First-principles data

Crystal & Space group & System & Method & Remark & Result \\
\hline
Cs2RbGe2Br7 & C2/m, #12 & bromine vacancy (V_{Br}), site 2b at 0 0.5 0, in equilibrium with the phases into which the crystal would decompose & r²SCAN+rVV10 with HSE06 band edges & further charges may be stable & defect formation energy ΔH_D,q (q = +1, E_F = E_V) 0.28 eV; defect formation energy ΔH_D,q (q = 0, E_F = E_V) 1.32 eV; defect formation energy ΔH_D,q (q = -1, E_F = E_V) 2.38 eV \\
Er3CuSnS7 & P63, #173 & erbium vacancy (V_{Er}), in the growth that favours it most & r²SCAN with HSE06 band edges & further charges may be stable & defect formation energy ΔH_D,q (q = +1, E_F = E_V) 2.42 eV; defect formation energy ΔH_D,q (q = -2, E_F = E_V) 4.33 eV; defect formation energy ΔH_D,q (q = -3, E_F = E_V) 5.66 eV \\
CuP10 & P-1, #2 & oxygen substituting for phosphorus (O_{P}), site 2i at 0.25 0.91 0.55, in the growth that favours it most & r²SCAN+rVV10 with HSE06 band edges & - & defect formation energy ΔH_D,q (q = +1, E_F = E_V) 1.13 eV; defect formation energy ΔH_D,q (q = 0, E_F = E_V) 2.17 eV; defect formation energy ΔH_D,q (q = -1, E_F = E_V) 3.34 eV \\
ThNBr & P4/nmm, #129 & thorium vacancy (V_{Th}), in the growth that favours it most & r²SCAN+rVV10 with HSE06 band edges & - & defect formation energy ΔH_D,q (q = +2, E_F = E_V) 3.03 eV; defect formation energy ΔH_D,q (q = +1, E_F = E_V) 4.44 eV; defect formation energy ΔH_D,q (q = 0, E_F = E_V) 6.47 eV; defect formation energy ΔH_D,q (q = -1, E_F = E_V) 8.66 eV; defect formation energy ΔH_D,q (q = -3, E_F = E_V) 11.69 eV; defect formation energy ΔH_D,q (q = -4, E_F = E_V) 13.01 eV \\
Zn3P2S8 & P-4n2, #118 & nitrogen substituting for sulfur (N_{S}), site 8i at 0.02 0.75 0.86, in the growth that favours it most & r²SCAN with HSE06 band edges & further charges may be stable & defect formation energy ΔH_D,q (q = +2, E_F = E_V) 3.47 eV; defect formation energy ΔH_D,q (q = +1, E_F = E_V) 3.49 eV; defect formation energy ΔH_D,q (q = 0, E_F = E_V) 2.59 eV; defect formation energy ΔH_D,q (q = -1, E_F = E_V) 3.50 eV \\
3C-SiC & - & interstitial nickel (Ni_{i}), in the growth that favours it most & r²SCAN with HSE06 band edges & further charges may be stable & defect formation energy ΔH_D,q (q = +2, E_F = E_V) 3.33 eV; defect formation energy ΔH_D,q (q = +1, E_F = E_V) 3.51 eV; defect formation energy ΔH_D,q (q = 0, E_F = E_V) 4.20 eV \\
Mg2(SeO3)F2 & Pnma, #62 & fluorine on the oxygen site (F_{O}), site 4c at 0.16 0.25 0.1, in the growth that favours it most & r²SCAN with HSE06 band edges & - & defect formation energy ΔH_D,q (q = +1, E_F = E_V) -1.44 eV; defect formation energy ΔH_D,q (q = -1, E_F = E_V) 5.37 eV \\
C & Fd-3m & Al on C's site, in the growth that favours it most & r²SCAN with HSE06 band edges & - & defect formation energy ΔH_D,q (q = +1, E_F = E_V) 7.75 eV; defect formation energy ΔH_D,q (q = 0, E_F = E_V) 8.20 eV; defect formation energy ΔH_D,q (q = -1, E_F = E_V) 9.44 eV \\
LiMg2RuH7 & P63/mmc, #194 & ruthenium vacancy (V_{Ru}), in equilibrium with the phases into which the crystal would decompose & r²SCAN with HSE06 band edges & further charges may be stable & defect formation energy ΔH_D,q (q = +2, E_F = E_V) -2.50 eV; defect formation energy ΔH_D,q (q = 0, E_F = E_V) 3.11 eV; defect formation energy ΔH_D,q (q = -2, E_F = E_V) 10.18 eV \\
Ga4GeSb2Te & I-42m, #121 & germanium vacancy (V_{Ge}), in the growth that favours it most & r²SCAN+rVV10 with HSE06 band edges & further charges may be stable & defect formation energy ΔH_D,q (q = -1, E_F = E_V) 2.30 eV; defect formation energy ΔH_D,q (q = -2, E_F = E_V) 2.39 eV \\
wollastonite (CaSiO3) & P-1, #2 & interstitial hydrogen (H_{i}), in the growth that favours it most & r²SCAN with HSE06 band edges & - & defect formation energy ΔH_D,q (q = +1, E_F = E_V) -2.27 eV; defect formation energy ΔH_D,q (q = 0, E_F = E_V) 3.18 eV; defect formation energy ΔH_D,q (q = -1, E_F = E_V) 6.66 eV \\
MgHgCd2Se4 & I-42m, #121 & cadmium on the mercury site (Cd_{Hg}), in the growth that favours it most & r²SCAN+rVV10 with HSE06 band edges & - & defect formation energy ΔH_D,q (q = +2, E_F = E_V) 0.81 eV; defect formation energy ΔH_D,q (q = 0, E_F = E_V) -0.08 eV \\
LaAs2P3 & P21/m, #11 & interstitial hydrogen (H_{i}), in the growth that favours it most & r²SCAN with HSE06 band edges & - & defect formation energy ΔH_D,q (q = +1, E_F = E_V) 1.61 eV; defect formation energy ΔH_D,q (q = 0, E_F = E_V) 1.68 eV; defect formation energy ΔH_D,q (q = -1, E_F = E_V) 1.80 eV \\
calcite-type ScBO3 & - & fluorine substituting for oxygen (F_{O}), in the growth that favours it most & r²SCAN with HSE06 band edges & - & defect formation energy ΔH_D,q (q = +1, E_F = E_V) -2.97 eV; defect formation energy ΔH_D,q (q = 0, E_F = E_V) 2.35 eV; defect formation energy ΔH_D,q (q = -1, E_F = E_V) 8.21 eV \\
rock-salt RbH & Fm-3m & K on Rb's site, in equilibrium with the phases into which the crystal would decompose & r²SCAN+rVV10 with HSE06 band edges & further charges may be stable & defect formation energy ΔH_D,q (q = +2, E_F = E_V) -2.19 eV; defect formation energy ΔH_D,q (q = 0, E_F = E_V) 0.02 eV \\
CoPSe & Pbca, #61 & arsenic substituting for selenium (As_{Se}), in the growth that favours it most & r²SCAN with HSE06 band edges & - & defect formation energy ΔH_D,q (q = 0, E_F = E_V) 1.04 eV; defect formation energy ΔH_D,q (q = -1, E_F = E_V) 1.06 eV \\